Calculated properties

formula	space group	theory	interband ε_2 averaged over 800–2500 nm
Ti5Tc4Cu	P4/mmm	r²SCAN	35
La4NiTe3	Cmmm	r2SCAN+rVV10	15
Ba3Pd4Bi2As2	P-3m1	r2SCAN+rVV10	17
Ba2Pt6SiB	R-3m	r²SCAN	33
YZnSn	P63/mmc	r²SCAN	17
Y8BTe4Se3	R-3m	r2SCAN+rVV10	16
Pd5Zn3	Cmmm	r²SCAN	30
FeRhPd	I4mm	r²SCAN	55
La2YSi2	P4/mbm	r²SCAN	25
LaIr2B2N	I4/mmm	r²SCAN	13
Sr2Pd5Au12	R-3m	r²SCAN	26
La3Ru2B2N3	I4/mmm	r²SCAN	17
MgPdCuGa	F-43m	r²SCAN	7.0
Ba2AuGa4Al3	P-4m2	r²SCAN	30
Ag4Te	I4/m	r²SCAN	31
Zr2AuZn6	P-3m1	r²SCAN	45
Sr2AuZn4Ge3	P-4m2	r²SCAN	19
TiNb2Zn6	P6/mmm	r²SCAN	31
La3Ru2Sn2	Immm	r²SCAN	30
Ag5Au5Ga2	C2/m	r²SCAN	46
La2ScRh3As4	P-4m2	r²SCAN	20
Cu3Au12Al	P4/mmm	r²SCAN	30
SrPdSi3	I4mm	r²SCAN	36
Ba2Ag5Au12	R-3m	r²SCAN	39
V4NiRu5	P4/mmm	r²SCAN	61
TaPd6Te	P4/mmm	r²SCAN	25
PaRu3Ga2	P-3m1	r²SCAN	23
La2FeAgN	P4/mmm	r²SCAN	28
LaGaSb2	C2221	r2SCAN+rVV10	22
BaRuAs	P4/nmm	r2SCAN+rVV10	16
Ni2Rh	Immm	r²SCAN	62
Hf3WAl8	R3m	r²SCAN	39